{"formula": "Bi₂Te₃", "sg": "R3̄m", "xc": "PBEsol+D3(BJ)", "volume of the conventional unit cell (hexagonal axes) [Å³]": 488.3, "number of formula units Z": 3}
{"formula": "C₂₁H₁₆O₂S", "sg": "P1", "xc": "r2SCAN+rVV10", "volume of the conventional unit cell [Å³]": 783.2, "number of atoms in the cell": 80}
{"formula": "ordered Ag₄Al₁.₅Ga₁.₅", "sg": "Pm", "xc": "r2SCAN", "volume of the conventional unit cell [Å³]": 235.2, "number of atoms in the cell": 14, "volume per atom [Å³]": 16.80}
{"formula": "MgNH", "sg": "P4/nmm", "xc": "r2SCAN+rVV10", "volume of the conventional unit cell [Å³]": 63.96, "number of atoms in the cell": 6}
{"formula": "Cs₈Mg₄CrO₄(SeO₄)₇·24H₂O", "sg": "P1", "xc": "r2SCAN", "volume of the conventional unit cell (124 atoms) [Å³]": 1530}
{"formula": "NbHfPb₂O₆", "sg": "P4/mmm", "xc": "PBEsol", "volume of the conventional unit cell [Å³]": 135.2, "number of formula units Z": 1}
{"formula": "In₃CuSe₅", "sg": "P1", "xc": "r2SCAN+rVV10", "volume of the conventional unit cell (9 atoms) [Å³]": 240.0}
{"formula": "Ga₂BaAs₂", "sg": "P2/m", "xc": "r2SCAN", "volume of the conventional unit cell [Å³]": 520.4, "number of atoms in the cell": 20}